Computed values

Within HSE06 with spin-orbit coupling, Li3Ti4PdPt3In3Sn (space group R3m) is found to have an offset of the lowest direct bandgap above the fundamental bandgap (HSE06 hybrid functional with spin–orbit interaction) of 0.19 eV and a decrease in the HSE06 bandgap on including SOC of 0.01 eV. Within HSE06 with spin-orbit coupling, CuGa3As2Te2 (space group C2) is found to have an offset of the lowest direct bandgap above the fundamental bandgap (HSE06 hybrid functional with spin–orbit interaction) of 0.00 eV and a decrease in the HSE06 bandgap on including SOC of 0.14 eV.